Calculated properties

formula & theory & remark & valence offset (film less substrate) [eV] & conduction offset (film less substrate) [eV] \\
\hline
GaSb(100) with a PbZrO$_{3}$(001) overlayer & r²SCAN+rVV10 with HSE06 band edges & - & -2.52 & 0.395 \\
BaAgSb(0001) with an YOF(0001) overlayer & r²SCAN+rVV10 with HSE06 band edges & - & -6.43 & -0.13 \\
InGaP$_{2}$(100) [zincblende (110)] with an AlAs(110) overlayer, lattice match 3 & HSE06 & this method missed its lab check & -0.16 & 0.02 \\
F-43m AlP(110) on C2/m AlNbO4(20-1), fit 2 & r²SCAN+rVV10 with HSE06 band edges & - & 1.93 & -0.917 \\
rhombohedral MoS$_{2}$(0001) with a SnO(001) overlayer & r²SCAN+rVV10 with HSE06 band edges & - & 1.02 & -0.15 \\
P-3m1 MgCl2(0001) on I41/amd TiO2(101) & r²SCAN+rVV10 with HSE06 band edges & - & -0.479 & 2.93 \\
CdCN$_{2}$(01$\bar{1}$2) with a hexagonal GaN(11$\bar{2}$0) overlayer & r²SCAN+rVV10 with HSE06 band edges & - & -0.25 & -0.65 \\
F-43m InSb(110) on Fm-3m PrN(100) & r²SCAN+rVV10 with HSE06 band edges & 4f levels left out & 0.546 & 0.217 \\
HfS$_{3}$(001) with a Cs$_{2}$TeCl$_{6}$(110) overlayer & r²SCAN+rVV10 with HSE06 band edges & - & -0.347 & 0.904 \\
AlInP$_{2}$(112) [zincblende (110)] with a CdP$_{2}$(100) overlayer & r²SCAN+rVV10 with HSE06 band edges & - & -0.02 & -0.09 \\
P21/c Pb2O3(100) on P-43m Cu3VSe4(110) & r²SCAN+rVV10 with HSE06 band edges & - & -1.37 & -1.08 \\
ZnGeAs$_{2}$(110) with an AlGaAs$_{2}$(112) [zincblende (110)] overlayer, lattice match 2 & HSE06 & not checked against measurements & -0.33 & 0.39 \\
F-43m ZnTe(110) on F-43m SiC(110) & r²SCAN+rVV10 with HSE06 band edges & - & 0.976 & 0.787 \\
P-3m1 SrMg2As2(10-11) on P63mc CdS(10-10) & r²SCAN+rVV10 with HSE06 band edges & - & 1.00 & 0.67 \\
InN(11$\bar{2}$0) with an Ag$_{3}$PO$_{4}$(100) overlayer & r²SCAN+rVV10 with HSE06 band edges & - & -0.359 & 0.725 \\
cubic SrZrO$_{3}$(100) with a NaF(100) overlayer & r²SCAN+rVV10 with HSE06 band edges & - & -3.12 & 0.867 \\